Calculated properties

formula, space group, theory, result
Yb2O2(CO3), No. 63, r2SCAN, distance to the next valence band of its spin 0.17 eV
CsCa2Cr2H11 (cesium calcium chromium hydride), No. 139, r2SCAN, distance to the next valence band of its spin 0.00 eV
gadolinium hafnate (Gd2Hf2O7), No. 12, r2SCAN, distance to the next valence band of its spin 0.18 eV
SrPu2H8, C2/m, r2SCAN, distance to the next valence band of its spin 0.14 eV
MnCl2·2H2O, No. 12, r2SCAN+U+rVV10, distance to the next valence band of its spin 0.19 eV
Li3Ru2O6 (lithium ruthenium oxide), No. 12, r2SCAN, distance to the next valence band of its spin 0.37 eV
MnRhVSe4, P1, r2SCAN, distance to the next valence band of its spin 0.02 eV
Y2BiFeO7 (yttrium bismuth iron oxide), No. 74, r2SCAN+U, distance to the next valence band of its spin 0.48 eV
Zr3PoCl7, P1, r2SCAN+rVV10, distance to the next valence band of its spin 0.05 eV
CaAg(SO4)2, No. 2, r2SCAN, distance to the next valence band of its spin 0.45 eV
K3PaU2As6 (potassium protactinium uranium arsenide), No. 12, r2SCAN+rVV10, distance to the next valence band of its spin 0.13 eV
TlLuMnSe3, Cmcm, r2SCAN+rVV10, distance to the next valence band of its spin 0.10 eV
rutile FeF2, P42/mnm, r2SCAN+U, distance to the next valence band of its spin 1.69 eV
NaCdVCl6 (sodium cadmium vanadium chloride), No. 163, r2SCAN+U+rVV10, distance to the next valence band of its spin 0.00 eV
Tl2AgNp3S8 (thallium silver neptunium sulfide), No. 8, r2SCAN+rVV10, distance to the next valence band of its spin 0.03 eV
Na3USn2Se6 (sodium uranium tin selenide), No. 12, r2SCAN+rVV10, distance to the next valence band of its spin 0.01 eV
Li2BiNpTe4, P2/m, r2SCAN+rVV10, distance to the next valence band of its spin 0.10 eV
Rb2AgPuCl6 (rubidium silver plutonium chloride), No. 87, r2SCAN+rVV10, distance to the next valence band of its spin 0.19 eV; distance to the valence top of the other spin 1.20 eV
HgPuSnCl6, P312, r2SCAN+rVV10, distance to the next valence band of its spin 0.16 eV
KCu3F8 (potassium copper fluoride), No. 12, r2SCAN, distance to the next valence band of its spin 0.18 eV
GdCuOSe, P4/nmm, r2SCAN, distance to the next valence band of its spin 0.00 eV
RbNaOsCl6 (rubidium sodium osmium chloride), No. 5, r2SCAN+rVV10, distance to the next valence band of its spin 0.48 eV
CuMnGaS3, Cm, r2SCAN, distance to the next valence band of its spin 0.24 eV
chromic sulphate (Cr2(SO4)3), No. 14, r2SCAN+U, distance to the next valence band of its spin 0.00 eV